| Compound | Symmetry | Case | Theory | Remark | Result |
|---|---|---|---|---|---|
| C14H8N6O2 | P21/c | - | r2SCAN+rVV10 shifted to the HSE06 gap | - | calculated onset above band gap 0.11 eV; onset of direct absorption at 10 per μm 2.62 eV; direct absorption at 589 nm 0.00 per μm; efficiency of an ideal solar cell 0.5 μm thick by direct absorption 10.0 % |
| PdYSi | Imm2, no. 44 | - | r2SCAN meta-GGA | - | states at the Fermi level per eV per atom of its element (Y 4d) 0.41; states at the Fermi level per eV per atom of its element (Pd 4d) 0.19; states at the Fermi level per eV per atom of its element (Si 3p) 0.35 |
| stannite Cu2HgSnSe4 | I-42m | holes | r2SCAN+SOC | The undoped crystal's own electrons and holes change the coefficient by 10 μV/K or more up to 10¹⁹ per cm³ at 300 K, up to 10²⁰ at 600 K and up to 10²⁰ at 900 K, and the second set's often at heavier doping and lower temperature too. Those values, of which some even have their sign reversed, hang on the gap, and on giving electrons and holes the same relaxation time. r2SCAN can close a real gap | highest power factor over relaxation time (with a coefficient of at least 100 microvolt per K, 300 K) 12 ×10¹⁰ W/(m K² s) |
| junction between β-(Al₀.₂₅Ga₀.₇₅)₂O₃ and β-Al₀.₇₅In₀.₅Ga₀.₇₅O₃ on β-Ga₂O₃(2̄01) | - | - | a dielectric-dependent hybrid+SOC | this method failed a lab check: barrier for holes | hole barrier from the first layer into the second -0.311 eV |
| AgFeY₂C | P4/mmm, no. 123 | - | r2SCAN meta-GGA | - | bulk modulus 99 GPa |
| Rb12KO7 | R-3 | - | r2SCAN+rVV10 | - | field gradient Vzz (K) -0.14 ×10²¹ V/m²; field gradient's asymmetry (K) 0.00; quadrupole coupling size (K) 0.202 MHz; highest NQR line (K) 0.101 MHz |
| InCdBiCl₆ | P3̄1c, no. 163 | - | r2SCAN+rVV10 shifted to the HSE06 gap | - | refractive index at long wavelengths 2.00; electronic permittivity 4.01; refractive index at 589 nm 2.09; birefringence at long wavelengths 0.010; birefringence at 589 nm 0.006; Abbe number 15 |
| PuScAgS₄ | Imma, no. 74 | - | r2SCAN shifted to the HSE06 gap | - | calculated onset above band gap 0.26 eV; onset of direct absorption at 10 per μm 2.19 eV; direct absorption at 589 nm 7.9 per μm; efficiency of an ideal solar cell 0.5 μm thick by direct absorption 24.1 % |
| ThPbLi₂Se₄ | P2/m, no. 10 | - | r2SCAN+rVV10 | - | formation energy -1.43 eV/atom |
| Al₄PtB | I4₁/amd, no. 141 | - | r2SCAN meta-GGA | - | quadrupole coupling size (B) 0.230 MHz; highest NQR line (B) 0.115 MHz |
| Ca3AlAs3 | Pnma | at 600 K | r2SCAN meta-GGA | - | frequency below which heat is carried (50%) 56 cm-1; frequency below which heat is carried (90%) 134 cm-1 |
| Hg₂Zn₂SSe₃ | P3m1, no. 156 | +0.8% biaxial strain in the (0001) plane | GAM | - | calculated band gap 0.00 eV |
| TlRbAsS₃ | C2/m, no. 12 | - | r2SCAN+rVV10 | - | mean Bader basin volume (Rb) 27.6 Å³; mean Bader basin volume (Tl) 32.9 Å³; mean Bader basin volume (As) 15.7 Å³; mean Bader basin volume (S) 33.0 Å³ |
| Al₂ZnAu₄ | Pbam, no. 55 | - | r2SCAN meta-GGA | - | states at Fermi level with spin-orbit coupling 0.24 per eV per atom |
| Mo₅TaTi₂ | P4₂/mmc, no. 131 | - | r2SCAN meta-GGA | - | density of states within about 0.4 eV of the Fermi level 1.039 states/eV per atom; energy relative to the I4/mmm order 1.666 meV/atom |
| PtPdNiCr | I4̄m2, no. 119 | - | r2SCAN+SOC | - | orbital moments (spins along c, Ni) 0.039 μB |
| Ta₂V₀.₅Ni₀.₅O₆ | P4₂/mnm, no. 136 | random substitutional alloy | r2SCAN+U | - | mixing energy 0.6 meV/atom; interaction parameter 0.021 eV per shared site; net spin moment 0.00 μB/atom; density 8.25 g/cm³; volume above Vegard's law 0.0 % |
| CrNaCs₂H₆ | P3̄m1, no. 164 | - | r2SCAN meta-GGA | - | energy above hull 0.0 meV/atom; cohesive energy 2.28 eV/atom; density 2.94 g/cm³ |
| CrCm₆Si₂S₁₄ | P3, no. 143 | - | r2SCAN meta-GGA | - | energy above hull 0.0 meV/atom; cohesive energy 5.14 eV/atom; density 6.80 g/cm³; net moment 0.00 μB per formula unit; formation energy with spin-orbit coupling -1.776 eV/atom |
| ZnHf₄PN₂ | P6̄m2, no. 187 | - | r2SCAN meta-GGA | - | permittivity at 633 nm (ε1) 0.81; permittivity at 633 nm (ε2) 21 |
| Hf4Si2CO | P-3m1 | - | SevenNet-0 (machine-learned potential) | doubtful: it relaxed to a cell whose proportions differ from the given one's by over 8% | lowest optical phonon at the zone centre (negative if imaginary) 61.04 cm⁻¹ |
| ScAc₂Tl₃Se₆ | C2/m, no. 12 | - | r2SCAN+rVV10 | - | mean Bader basin volume (Tl) 32.1 Å³; mean Bader basin volume (Sc) 11.4 Å³; mean Bader basin volume (Ac) 25.7 Å³; mean Bader basin volume (Se) 35.5 Å³ |
| GaRhNiLaSb | P4/nmm, no. 129 | - | r2SCAN meta-GGA | - | field gradient Vzz (Ga) -2.42 ×10²¹ V/m²; field gradient's asymmetry (Ga) 0.00; quadrupole coupling size (Ga) 10.0 MHz; highest NQR line (Ga) 5.01 MHz; field gradient Vzz (Sb) -3.00 ×10²¹ V/m²; field gradient's asymmetry (Sb) 0.00 |
| GaInBa (0 0 1) | C2/m, no. 12 | Ba termination above In | r2SCAN meta-GGA | - | surface energy 0.46 J/m2 |